Computed values

r2SCAN gives Ba4O3F2 (C2/m) (remark: doubtful: two programs disagree under PBEsol) a directionally averaged hole effective mass (harmonic mean) of 3.416 m0.
LDA predicts that trigonal PbPtWO6 (P312) has a directionally averaged hole effective mass (harmonic mean) of 0.675 m0, an arithmetic mean of the Voigt and Reuss shear moduli of 41.30 GPa, a VRH Young's modulus of 110.1 GPa, an elastic modulus C11 of 217.8 GPa and an elastic modulus C12 of 127.9 GPa.